Computed values

PBE gives rock-salt BeTe a volume of the unit cell (Z = 4) of 153.5 Å³.

PET-OMat-S (machine-learned potential) predicts that Ir3Ni5Ge2Si6 (Pm, #6) has a cell volume of 217.2 Å³, a number of formula units Z of 1 and a volume per atom of 13.57 Å³.

PBE gives LiTbAs (P4/nmm, #129) a unit cell volume of 119.3 Å³, a number of atoms in the cell of 6 and a volume per atom of 19.88 Å³.

HSE06+D3 gives C2H6N10S2 (P-1, #2) a volume of the unit cell of 213.9 Å³ and a number of formula units Z of 1.

r²SCAN predicts that NiPdB (Pmn21) has a cell volume V of 66.78 Å³, a number of formula units Z of 2 and a volume per atom of 11.13 Å³.

HSEsol predicts that Ag2CdGeTe4 (I-4) has a unit-cell volume of 497.9 Å³ and a number of formula units Z of 2.

PBEsol gives Sc4CP2 (Pbam, #55) a unit cell volume (Z = 2) of 243.2 Å³ and a volume per atom of 17.37 Å³.

r²SCAN gives Ir7Ru (P-6m2, #187) a unit cell volume (8 atoms) of 113.9 Å³.

PET-OMAD-S (machine-learned potential) predicts that Cu2ZnCdGa2S6 (P1) has a unit cell volume of 232.6 Å³ and a number of formula units Z of 1.

SevenNet-l3i5 (machine-learned potential) predicts that In2GaAlO6 (R3) has a unit cell volume (hexagonal axes) of 330.9 Å³, a number of formula units Z of 3 and a volume per atom of 11.03 Å³.

PET-OMAD-S+D3(BJ) (machine-learned potential) gives gamma-InSe a unit cell volume (hexagonal axes, 12 atoms) of 327.7 Å³.

r²SCAN gives Y2CuAl3 (P3m1, #156) a volume of the conventional unit cell of 123.7 Å³ and a number of atoms in the cell of 6.

PBE predicts that Li2Rh2NiSi2 (Pbam) has a unit cell volume of 189.3 Å³ and a number of formula units Z of 2.

PBEsol gives TiSn3O8 (C222, #21) a volume of the conventional unit cell (Z = 2) of 326.9 Å³ and a volume per atom of 13.62 Å³.

r²SCAN predicts that Fe5Ir (Cmmm, #65) has a unit cell volume (Z = 2) of 148.0 Å³.

PBEsol gives LaIn2BiTe4 (P2/m, #10) a volume of the unit cell (8 atoms) of 271.2 Å³.

LDA predicts that ZrSSe (P3m1, #156) has a cell volume V of 66.66 Å³ and a number of formula units Z of 1.

r²SCAN gives HfZrSiGeO8 (I-4m2, #119) a cell volume of 270.8 Å³, a number of atoms in the cell of 24 and a volume per atom of 11.28 Å³.

PBEsol gives Ag3P (Pmmn) a conventional cell volume (8 atoms) of 130.2 Å³.

LDA gives NaInO2 (R-3m) a cell volume (hexagonal axes, 12 atoms) of 142.9 Å³.

PBEsol gives DyMg2Rh3 (P-3m1, #164) a conventional cell volume (Z = 1) of 96.60 Å³.

r²SCAN predicts that Ni2Cu4SnSb7 (Pm, #6) has a unit cell volume of 284.0 Å³ and a number of atoms in the cell of 14.

PBEsol predicts that CuI2Br (P21/m) has a volume of the conventional unit cell (Z = 2) of 249.8 Å³.

BEEF-vdW gives Hf4AgN2S (P-6m2, #187) a volume of the unit cell (8 atoms) of 123.3 Å³.